Calculated properties

## face-centered cubic titanium
PBEsol results
conventional cell volume (4 atoms): 66.75 Å³

## wurtzite indium(III) nitride (space group P6₃mc)
PBE results
conventional cell volume: 64.20 Å³
number of formula units Z: 2